Computed values

Compound & Space group & Case & Theory & Result \\
\hline
Cr3Si-type V$_3$Pt & - & - & BLYP & D(E) averaged from about 0.2 eV below to about 0.2 eV above E$_F$ 1.488 states/eV per atom \\
TiRu3 & I4/mmm & - & PBE+SOC & D(E) averaged from about 0.2 eV below to about 0.2 eV above E$_F$ 1.268 states/eV per atom; mean Fermi speed 3.283 10⁵ m/s \\
Mo3 N4 Nb1 & P4/mmm & - & r2SCAN+D3(BJ)-ATM & D(E) averaged from about 0.2 eV below to about 0.2 eV above E$_F$ 0.673 states/eV per atom \\
Nb1 Rh3 & Pm-3m & constrained to the HfRh$_3$ lattice & r2SCAN & D(E) averaged from about 0.2 eV below to about 0.2 eV above E$_F$ 0.560 states/eV per atom; mean Fermi speed 5.272 10⁵ m/s \\
Sb1 Ta3 & Pm-3n & - & SCAN & D(E) averaged from about 0.2 eV below to about 0.2 eV above E$_F$ 0.322 states/eV per atom \\
S1 Ta1 Te1 & - & 2D sheet, bilayer, 0° twist, S atop S & LDA & D(E) averaged from about 0.2 eV below to about 0.2 eV above E$_F$ 0.653 states/eV per atom \\
iridium(IV) oxide & P4$_2$/mnm & (001) in-plane biaxial strain of +2.4%, no out-of-plane cell relaxation & LDA & D(E) averaged from about 0.2 eV below to about 0.2 eV above E$_F$ 0.512 states/eV per atom; strain-induced change in total energy 23.74 meV atom⁻¹; avg. in-plane stress (+ = tension) 14.42 GPa \\
C2 Hf1 Mo1 W1 & R3m & - & r2SCAN & D(E) averaged from about 0.2 eV below to about 0.2 eV above E$_F$ 0.635 states/eV per atom \\